{"compound": "cubic NbVIr6", "space_group": "Fm-3m, #225", "method": "DFT (PBEsol)", "cell volume V [Å³]": 453.7, "number of atoms in the cell": 32}
{"compound": "monoclinic Y2Cr2Si3", "space_group": "C2/m, #12", "method": "DFT (PBEsol)", "unit cell volume [Å³]": 258.7, "number of atoms in the cell": 14}
{"compound": "Heusler TaCo2Al", "method": "HSE06 hybrid DFT", "unit cell volume (16 atoms) [Å³]": 209.5}
{"compound": "monoclinic ZrTiBr8", "space_group": "P2, #3", "method": "rVV10", "cell volume [Å³]": 308.9, "number of formula units Z": 1}
{"compound": "trigonal KLa2FeO4", "space_group": "P-3m1, #164", "method": "r2SCAN meta-GGA", "unit-cell volume [Å³]": 147.6, "number of formula units Z": 1}
{"compound": "NbNCl", "space_group": "Pmmn", "method": "r2SCAN+rVV10", "unit cell volume [Å³]": 104.8, "number of atoms in the cell": 6, "volume per atom [Å³]": 17.47}
{"compound": "monoclinic Cd4SeS2Te", "space_group": "Cm, #8", "method": "PET-OMAD-S+D3(BJ) (machine-learned potential)", "unit cell volume [Å³]": 429.6, "number of atoms in the cell": 16}
{"compound": "rhombohedral Al8C3N4", "space_group": "R-3m, #166", "method": "r2SCAN meta-GGA", "volume of the unit cell (hexagonal axes) [Å³]": 495.0, "number of formula units Z": 3}
{"compound": "monoclinic Ga3AlB2N6", "space_group": "Cm, #8", "method": "rev-vdW-DF2", "unit cell volume [Å³]": 278.1, "number of atoms in the cell": 24}
{"compound": "orthorhombic K4Na2PSb", "space_group": "Amm2, #38", "method": "MACE-MPA-0 (machine-learned potential)", "volume of the unit cell [Å³]": 547.6, "number of atoms in the cell": 16}
{"compound": "monoclinic NaN3", "space_group": "C2/m, #12", "method": "PET-OMat-S (machine-learned potential)", "cell volume (8 atoms) [Å³]": 120.8, "volume per atom [Å³]": 15.10}
{"compound": "monoclinic Li2TiO3", "space_group": "C2/c, #15", "method": "HSE06 hybrid DFT", "volume of the conventional unit cell [Å³]": 205.4, "number of formula units Z": 4}
{"compound": "Ag2Au6Sn", "space_group": "C2/m", "method": "r2SCAN meta-GGA", "cell volume [Å³]": 325.8, "number of atoms in the cell": 18}
{"compound": "triclinic Mg2Ag2Ga2Se3S3", "space_group": "P1, #1", "method": "PET-OMat-S (machine-learned potential)", "unit cell volume [Å³]": 291.6, "number of formula units Z": 1}
{"compound": "rhombohedral AgNaSn2Cl6", "space_group": "R3, #146", "method": "N12-SX", "unit-cell volume (hexagonal axes, Z = 3) [Å³]": 917.4, "volume per atom [Å³]": 30.58}
{"compound": "HfZr2N3", "space_group": "P-3m1", "method": "DFT (PBEsol)", "unit cell volume [Å³]": 69.89, "number of atoms in the cell": 6}